* SiSeS (P2_1/c): G0W0 with spin-orbit coupling theoretical energy gap 4.2 eV
* CrPoI (P-3m1): DFT-HSE06 theoretical energy gap 0.9 eV